{"formula": "ε-NTa", "sg": "P6̄2m", "case": "under 6 GPa", "xc": "r²SCAN", "change in cell volume [%]": -1.757}
{"formula": "GaIn₇Se₅Te₃", "sg": "P3m1", "case": "under 4.5 GPa", "xc": "HSE06+D3", "change in cell volume [%]": -12.67}
{"formula": "GaSbSe₂Te", "sg": "R3m", "case": "under 8 GPa", "xc": "r2SCAN+D3(BJ)", "change in cell volume [%]": -12.85}
{"formula": "HfSTe₇Zr₃", "sg": "P3m1", "case": "under 4.5 GPa", "xc": "r2SCAN+D3(BJ)", "change in cell volume [%]": -11.11}
{"formula": "barium aluminum niobium oxide (BaAl₂NbO₆)", "sg": "I4̄2m", "case": "under 2 GPa", "xc": "r²SCAN", "change in cell volume [%]": -1.023}
{"formula": "HfSnPtSe6", "sg": "R3", "case": "at 3 GPa", "xc": "HSE06+D3", "change in cell volume [%]": -9.525}
{"formula": "CO₂", "sg": "P4₂/mnm", "case": "under 2 GPa", "xc": "HSE06+D3", "remark": "doubtful: two programs disagree under rVV10", "change in cell volume [%]": -14.88}
{"formula": "Zr-Ti-Ir-Cu compound ZrTiIr₄Cu₂", "sg": "P4/mmm", "case": "under 2 GPa", "xc": "r²SCAN", "change in cell volume [%]": -0.793}
{"formula": "Co-Ni compound Co₃Ni₄", "sg": "I4/mmm", "case": "under 6 GPa", "xc": "PBEsol", "change in cell volume [%]": -2.380}
{"formula": "Mn2B", "sg": "I4/mcm", "case": "at 8 GPa", "xc": "r²SCAN", "change in cell volume [%]": -2.188}
{"formula": "Al₂NP", "sg": "R3m", "case": "under 6 GPa", "xc": "r²SCAN", "change in cell volume [%]": -4.406}
{"formula": "Sc9Al3N2", "sg": "P-3m1", "case": "at 4 GPa", "xc": "r²SCAN", "change in cell volume [%]": -3.955}
{"formula": "Pb₄S₃Se₂Sn", "sg": "I4/mmm", "case": "under 4 GPa", "xc": "r²SCAN", "change in cell volume [%]": -6.166}